anatase titanium dioxide, Nb–Mg defect pair (Nb_Ti–Mg_Ti) by hybrid DFT (HSE06) (remark: the host may rearrange around Mg_Ti–Nb_Ti(+1)) -> defect magnetic moment μ in the q = +1 state 0 Bohr magnetons
m-zirconia, Mg–Ga defect pair (Mg_Zr–Ga_Zr) by hybrid DFT (HSE06) (remark: the host may rearrange around Ga_Zr–Mg_Zr(0)) -> defect magnetic moment μ in the q = 0 state 1 Bohr magnetons